DFT results

When VTa2B4 (space group Immm) is calculated with LDA, the DOS within ~0.2 eV of EF is 0.368 states/eV per atom.

When Al5Zn3Sr2 (space group P-4m2) is calculated with LAK (remark: doubtful), the DOS within ~0.2 eV of EF is 0.316 states/eV per atom.

When the (100) surface of CaPdAuAg (space group I-4m2) (8.3 Å film) is calculated with r2SCAN, the DOS within ~0.2 eV of EF is 0.413 states/eV per atom.

When Al3Zn2NiY3 (space group P-62m) (+1% uniaxial strain along [0001]) is calculated with LAK, the DOS within ~0.2 eV of EF is 0.592 states/eV per atom.

We ran PBEsol on BiNbTi (space group P4/nmm) and found that its DOS within ~0.2 eV of EF is 0.569 states/eV per atom, its Voigt–Reuss–Hill shear modulus is 71.57 GPa, its Hill-averaged Young's modulus is 181.7 GPa, its stiffness matrix element C11 is 211.3 GPa, its stiffness matrix element C12 is 94.31 GPa and its stiffness matrix element C13 is 84.44 GPa.

When Fe3CoPt2Ni2 (space group Pmmm) (+1.5% uniaxial strain along [100]) is calculated with PBEsol, the DOS within ~0.2 eV of EF is 0.768 states/eV per atom, the spin polarization near the Fermi level is -40.11 %, the maximum local spin moment is 2.795 μ_B, the E_strain is 1.543 meV per atom and the applied uniaxial stress (σ > 0 for tension) is 2.868 GPa.

We ran LDA on Nb3Pd (space group Pm-3n) and found that its DOS within ~0.2 eV of EF is 1.205 states/eV per atom.

When ordered Mo0.5W0.5Pt2 (space group C2/m) (+1.6% biaxial strain in the (100) plane, other dimensions held) is calculated with MGGAC, the DOS within ~0.2 eV of EF is 0.573 states/eV per atom.

We ran BLYP on Mg3La3CoPd2 (space group P-62m) and found that its DOS within ~0.2 eV of EF is 0.798 states/eV per atom.

When the (010) surface plane of Ti2CaN3 (space group Immm) (4.1 Å film) is calculated with PBEsol, the DOS within ~0.2 eV of EF is 0.454 states/eV per atom.

We ran LDA on RuFeNa2O6 (space group R-3) and found that its DOS within ~0.2 eV of EF is 0.613 states/eV per atom, its spin polarization near the Fermi level is 3.51 % and its maximum local spin moment is 2.143 μ_B.

We ran OFR2 on ScMo5 (space group C2/m) and found that its DOS within ~0.2 eV of EF is 0.682 states/eV per atom.

We ran PBEsol on Zr2CO (space group Pmma) (on the lattice of Zr2CN) and found that its DOS within ~0.2 eV of EF is 0.251 states/eV per atom.

When CoRuMoSi3 (space group Pmm2) is calculated with HSE06, the DOS within ~0.2 eV of EF is 0.301 states/eV per atom.

We ran HSE06 on the (100) surface of ScMnGe (space group P4/nmm) (9.5 Å film) and found that its DOS within ~0.2 eV of EF is 0.391 states/eV per atom, its spin polarization near the Fermi level is -9.49 % and its maximum local spin moment is 3.789 μ_B.

We ran PBEsol on SnInNi (space group F-43m) and found that its DOS within ~0.2 eV of EF is 0.367 states/eV per atom, its avg. Fermi velocity vF is 9.374 10⁵ m/s, its Voigt–Reuss–Hill shear modulus is 43.65 GPa, its Hill-averaged Young's modulus is 113.4 GPa, its stiffness matrix element C11 is 159.0 GPa and its stiffness matrix element C12 is 61.32 GPa.

We ran HSE06 on Ag3Rh2Mg4 (space group P-3m1) and found that its DOS within ~0.2 eV of EF is 0.245 states/eV per atom.

When ordered CoGa0.2Al0.8 (space group P4/mmm) is calculated with r2SCAN+SOC, the DOS within ~0.2 eV of EF is 0.445 states/eV per atom.

We ran BEEF-vdW on AlIn2PAs2 (space group P-3m1) and found that its DOS within ~0.2 eV of EF is 0.532 states/eV per atom.

We ran SG4 on a slab model of the (110) surface of RuCrNbTa (about 11 Å thick, with Mn for the outermost Cr) (remark: doubtful) and found that its DOS within ~0.2 eV of EF is 0.816 states/eV per atom.

When SnAu2Sr3 (space group P4/mmm) is calculated with HSE12, the DOS within ~0.2 eV of EF is 0.443 states/eV per atom.

We ran PBEsol on Zn2Pt4Sc3 (space group C2/m) and found that its DOS within ~0.2 eV of EF is 0.425 states/eV per atom, its Voigt–Reuss–Hill shear modulus is 42.08 GPa, its Hill-averaged Young's modulus is 114.4 GPa, its νH is 0.359, its aggregate compressional wave velocity VP is 4.047 km s⁻¹ and its polycrystalline transverse sound velocity is 1.897 km s⁻¹.

We ran vdW-DF2 on Ti2InGa (space group P4/mmm) and found that its DOS within ~0.2 eV of EF is 0.814 states/eV per atom, its avg. Fermi velocity vF is 3.013 10⁵ m/s, its Voigt–Reuss–Hill shear modulus is 46.80 GPa, its Hill-averaged Young's modulus is 119.0 GPa, its stiffness matrix element C11 is 156.2 GPa and its stiffness matrix element C12 is 47.63 GPa.

When NiBa2I (space group P2_1/m) is calculated with r2SCAN, the DOS within ~0.2 eV of EF is 0.852 states/eV per atom.

We ran HSE06 on SnPd3 (space group Fm-3m) and found that its DOS within ~0.2 eV of EF is 0.316 states/eV per atom and its avg. Fermi velocity vF is 11.10 10⁵ m/s.

When In3AuZr2 (space group R-3m) is calculated with vdW-DF-cx, the DOS within ~0.2 eV of EF is 0.615 states/eV per atom.

When Os2Er (space group Fd-3m) is calculated with HSE06, the DOS within ~0.2 eV of EF is 0.685 states/eV per atom, the spin polarization near the Fermi level is 21.87 % and the maximum local spin moment is 3.054 μ_B.

When the (001) surface plane of AlAu4 (space group P2_13) (6.9 Å film) is calculated with PBEsol (remark: doubtful), the DOS within ~0.2 eV of EF is 0.374 states/eV per atom.

When Rh7V (space group Fm-3m) is calculated with vdW-DF-cx, the DOS within ~0.2 eV of EF is 0.980 states/eV per atom.

We ran MS1 on MgSr5 (space group P-6m2) and found that its DOS within ~0.2 eV of EF is 1.316 states/eV per atom.

We ran HSE06 on Ni5GeSn (space group P4/mmm) and found that its DOS within ~0.2 eV of EF is 0.222 states/eV per atom.

We ran LAK on AlLa2Te (space group R-3m) and found that its DOS within ~0.2 eV of EF is 0.467 states/eV per atom and its avg. Fermi velocity vF is 4.696 10⁵ m/s.